Within r2SCAN+rVV10, SrNi3Zn5 [Cmcm] (no spin) is found to have a density of 6.80 g/cm³, a cohesive energy of 2.92 eV/atom and a states at Fermi level of 0.49 per eV per atom.

AcNi2 [I41/amd] was studied in r²SCAN, where its density equals 9.32 g/cm³, its energy above competing phases equals 8 meV/atom, its cohesive energy equals 4.48 eV/atom and its states at Fermi level equals 0.87 per eV per atom.

Hf2TlS [P-6m2] was studied in r²SCAN, where its density equals 12.32 g/cm³, its energy above competing phases equals 77 meV/atom, its cohesive energy equals 5.24 eV/atom and its states at Fermi level equals 0.46 per eV per atom.

LiCu3Si [Cmcm] was studied in r²SCAN, where its density equals 6.50 g/cm³, its energy above competing phases equals 32 meV/atom, its cohesive energy equals 3.74 eV/atom and its states at Fermi level equals 0.23 per eV per atom.

Zr5MoSb2 [I4/mcm] was studied in GGA-PBEsol, where its density equals 7.80 g/cm³ and its states at Fermi level equals 0.94 per eV per atom.

Within r²SCAN, MgClF [P4/nmm] is found to have a density of 2.81 g/cm³, an energy above competing phases of 175 meV/atom and a cohesive energy of 4.12 eV/atom.

LaPd2Si [Pnma] was studied in r²SCAN, where its density equals 8.21 g/cm³, its energy above competing phases equals 17 meV/atom, its cohesive energy equals 5.14 eV/atom and its states at Fermi level equals 0.39 per eV per atom.

BeThO3 [P21] was studied in r2SCAN+rVV10, where its density equals 7.72 g/cm³ and its cohesive energy equals 7.30 eV/atom.

Within r²SCAN, PtRh2O5 [C2/c] is found to have a density of 9.13 g/cm³, an energy above competing phases of 135 meV/atom, a cohesive energy of 4.55 eV/atom and a states at Fermi level of 0.10 per eV per atom.

Within r2SCAN+U, Ba6Ni5O16 [Cm] is found to have a density of 5.78 g/cm³ and an energy above competing phases of 76 meV/atom.

Li2EuCu2Ge2 [R-3m] was studied in GGA-PBE, where its density equals 5.89 g/cm³, its energy above competing phases equals 22 meV/atom, its cohesive energy equals 3.20 eV/atom and its states at Fermi level equals 0.73 per eV per atom.

In experiments on CrF4 (amorphous), the density is 2.89 g/cm³. CrF4 [R-3] was studied in r²SCAN, where its density equals 3.34 g/cm³ and its cohesive energy equals 4.05 eV/atom.